First-principles data

crystal, space group, expt., theory, result
CoO, R-3m, "CoO (Fm-3m): Debye temperature = 513 K (298 K, from elastic constants); CoO (rock-salt, Fm-3m): zone-centre LO phonon = 520 cm⁻¹ (neutron scattering)", r2SCAN+U, maximum phonon frequency 552 cm⁻¹; frequency of the uppermost LO branch as q → 0 545 cm⁻¹; arithmetic mean of the phonon frequencies 296 cm⁻¹; equivalent Debye temperature for the first phonon frequency moment 568 K; widest phononic band gap 0 cm⁻¹; energy of zero-point lattice vibrations 55.0 meV per atom
CsPuSnTe₃, P2₁/m, -, r2SCAN+rVV10, average Cs Bader charge 0.78 e; average Pu Bader charge 1.60 e; average Sn Bader charge 0.50 e; average Te Bader charge -0.96 e